{"formula": "B1 Ni1 W1", "sg": "Pnma", "xc": "DFT (r2SCAN)", "volume of the unit cell (Z = 4) [Å³]": 122.6}
{"formula": "Al1 In1 Sb2", "sg": "R3m", "xc": "DFT (r2SCAN)", "volume of the unit cell (hexagonal axes) [Å³]": 387.2, "number of formula units Z": 3}
{"formula": "Mg1 O2 Zn1", "sg": "P-4m2", "xc": "DFT (r2SCAN)", "volume of the unit cell [Å³]": 47.28, "number of formula units Z": 1}
{"formula": "Cu1 O6 Po1 Ra2", "sg": "I4/mmm", "xc": "r2SCAN+U", "volume of the unit cell [Å³]": 301.4, "number of formula units Z": 2}
{"formula": "sulvanite Cu3VS4", "sg": "P-43m", "xc": "r2SCANh", "volume of the unit cell (Z = 1) [Å³]": 156.9, "volume per atom [Å³]": 19.61}
{"formula": "Ba2 Mo1 O6 Ti1", "sg": "I4/mmm", "xc": "r2SCAN+U", "volume of the unit cell [Å³]": 264.0, "number of formula units Z": 2, "volume per atom [Å³]": 13.20}
{"formula": "Fe3 Mn1", "sg": "Cmmm", "xc": "DFT-PBE", "remark": "doubtful", "volume of the unit cell [Å³]": 82.95, "number of atoms in the cell": 8}
{"formula": "Ti4NbN5", "sg": "R-3m", "xc": "GFN1-xTB (tight binding)", "volume of the unit cell (hexagonal axes) [Å³]": 256.8, "number of formula units Z": 3}
{"formula": "Ce1 F1 N1", "sg": "P4/nmm", "xc": "DFT (r2SCAN)", "volume of the unit cell (6 atoms) [Å³]": 87.78, "volume per atom [Å³]": 14.63}
{"formula": "As1 Ca1 P1 Pd2", "sg": "I4mm", "xc": "DFT-PBEsol", "volume of the unit cell (Z = 2) [Å³]": 173.7}
{"formula": "Ba1 Cu2 O3", "sg": "P2/m", "xc": "OFR2", "volume of the unit cell [Å³]": 87.84, "number of atoms in the cell": 6}
{"formula": "Ca4 Cl1 H1 N2", "sg": "R-3m", "xc": "DFT (r2SCAN)", "volume of the unit cell (hexagonal axes, 24 atoms) [Å³]": 418.6}
{"formula": "Cl6 Fr2 Ni1", "sg": "Fm-3m", "xc": "hybrid DFT (HSE06)", "volume of the unit cell [Å³]": 1181, "number of formula units Z": 4}
{"formula": "Er1 F6 Mo1", "sg": "Fm-3m", "xc": "r2SCAN+U", "volume of the unit cell (32 atoms) [Å³]": 592.6, "volume per atom [Å³]": 18.52}
{"formula": "Al2 Ge1 Te1", "sg": "I-42d", "xc": "hybrid DFT (HSE06)", "volume of the unit cell (Z = 4) [Å³]": 428.5}
{"formula": "Al1 Au1 Sr1", "sg": "I41md", "xc": "DFT (r2SCAN)", "volume of the unit cell [Å³]": 314.6, "number of formula units Z": 4, "volume per atom [Å³]": 26.22}
{"formula": "MAX-phase V2CGe", "xc": "PET-MAD-S 1.6 (machine-learned potential)", "volume of the unit cell (8 atoms) [Å³]": 94.37}
{"formula": "Hf1 In1", "sg": "P4/nmm", "xc": "hybrid DFT (HSE06)", "volume of the unit cell (4 atoms) [Å³]": 92.22}
{"formula": "Ca1 Si1 Sr1", "sg": "Pnma", "xc": "DFT-PBEsol", "volume of the unit cell [Å³]": 351.8, "number of atoms in the cell": 12}
{"formula": "Li1 O8 S2 Y1", "sg": "Amm2", "xc": "DFT (LDA)", "volume of the unit cell [Å³]": 268.6, "number of formula units Z": 2, "volume per atom [Å³]": 11.19}
{"formula": "Cl2 Cs2 F3 Zn1", "sg": "Cmmm", "xc": "SevenNet-l3i5 (machine-learned potential)", "volume of the unit cell (Z = 2) [Å³]": 392.7}
{"formula": "YLu2AlN", "sg": "P4/mmm", "xc": "DFT (r2SCAN)", "volume of the unit cell [Å³]": 102.0, "number of atoms in the cell": 5}
{"formula": "Mg6 Se1 Te5", "sg": "C2/m", "xc": "HSE12", "volume of the unit cell [Å³]": 601.6, "number of atoms in the cell": 24}
{"formula": "Ag", "sg": "Fm-3m", "xc": "PW91", "volume of the unit cell (4 atoms) [Å³]": 71.33}
{"formula": "Pd5 Sr1", "sg": "F-43m", "xc": "DFT (r2SCAN)", "volume of the unit cell [Å³]": 431.8, "number of formula units Z": 4, "volume per atom [Å³]": 17.99}
{"formula": "Lu1 Si1 Ti1", "sg": "P4/nmm", "xc": "hybrid DFT (HSE06)", "volume of the unit cell (6 atoms) [Å³]": 117.3}
{"formula": "YF3", "sg": "Pm-3m", "xc": "DFT-PBEsol", "volume of the unit cell [Å³]": 81.23, "number of atoms in the cell": 4, "volume per atom [Å³]": 20.31}
{"formula": "Au1 In1", "sg": "P63/mmc", "xc": "DFT (r2SCAN)", "volume of the unit cell (4 atoms) [Å³]": 89.36}
{"formula": "Bi2 S4 Sn1", "sg": "R-3m", "xc": "DFT (r2SCAN)", "volume of the unit cell (hexagonal axes) [Å³]": 557.3, "number of atoms in the cell": 21}
{"formula": "N4 Nb1 Ti3", "sg": "I4/mmm", "xc": "GFN1-xTB (tight binding)", "volume of the unit cell [Å³]": 136.5, "number of formula units Z": 2}
{"formula": "Nb1 Ta1 W2", "sg": "P4/mmm", "xc": "PET-OMAD-S (machine-learned potential)", "volume of the unit cell [Å³]": 66.12, "number of formula units Z": 1, "volume per atom [Å³]": 16.53}
{"formula": "ordered Cs2.5Li0.5Sb", "sg": "P63/mmc", "xc": "r2SCAN+rVV10", "volume of the unit cell [Å³]": 792.2, "number of atoms in the cell": 16, "volume per atom [Å³]": 49.51}